formula & space group & system & functional & result \\
\hline
CsK4CuO2Se & P4/mmm, #123 & -1.5% uniaxial strain along [001] & r2SCAN meta-GGA & computed band gap 1.46 eV \\
Cu2MgSnSe4 & I-4 & (001) surface, ending in Cu (out of CuSn) over 2 Se, from the bulk band edges & r2SCAN meta-GGA & surface electron affinity 5.98 eV \\
CdS & P63mc, #186 & In-for-Cd substitution (In_Cd), site 2b at 1/3 2/3 0.17, in the growth that favours it most & r2SCAN+rVV10 with HSE06 band edges & formation energy with Fermi level at valence band top (charge +1) -1.66 eV; formation energy with Fermi level at valence band top (charge 0) 0.48 eV \\
Ni20Al3B6 & Fm-3m, #225 & - & r2SCAN meta-GGA & plasma frequency 2.91 eV; rms Fermi velocity 2.71 ×10⁵ m/s; resistivity times mean free path 17.0 ×10⁻¹⁶ Ω m² \\
CaCoHf2N4 & Cmcm & - & r2SCAN meta-GGA & mean spins with what they induce (Co) 2.53 μB \\
Ba2Mn3As2O2 (112) & I4/mmm, #139 & Ba-terminated, with As beneath & r2SCAN meta-GGA & work function 2.89 eV \\
2D heterostructure WS2/GeSe & - & - & r2SCAN+rVV10 & binding energy 19.3 meV/Å²; spacing 3.32 Å; interface dipole 0.00593 eV \\
Ba3Mn2HfO9 & P63/mmc, #194 & - & r2SCAN + spin-orbit coupling & magnetic anisotropy constant -0.15 MJ/m³; magnetic anisotropy energy -0.091 meV per magnetic atom \\
ZrS2Cl2 & C2/m, #12 & - & r2SCAN+rVV10 & hole density of states mass 8.0 m_e; effective density of valence states at 300 K 5.7e+20 per cm³; distance to the next valence band 0.62 eV \\
Ca4LaO(BO3)3 & Cm & - & HSE06 hybrid DFT & isotropic shear modulus 41.5 GPa; isotropic Young's modulus 109 GPa; isotropic Poisson's ratio 0.316; elastic constant C11 159 GPa; elastic constant C12 64.7 GPa; elastic constant C13 78.5 GPa \\
InAl3NSb3 & Pmm2, #25 & - & r2SCAN meta-GGA & volume 24.1 Å³ per atom \\
PrAg5Al7 & Imm2, #44 & - & r2SCAN meta-GGA & bulk modulus 100 GPa \\
BaPd3Te2 & C2/m & - & HSE06 hybrid DFT & computed band gap with spin-orbit coupling 0.00 eV \\
Sr2NbN3 & Cmc21 & - & r2SCAN meta-GGA & largest shear thickness coupling k2 14.1 %; largest clamped film e31f 1.25 C/m²; largest harvesting figure 11.7 GPa \\
CrB-type CaSi & Cmcm, #63 & - & BEEF-vdW & lowest optical phonon at the zone centre (negative if imaginary) 142.2 cm⁻¹ \\
BiCrS2 & R-3m, #166 & - & r2SCAN meta-GGA & bulk modulus 77 GPa \\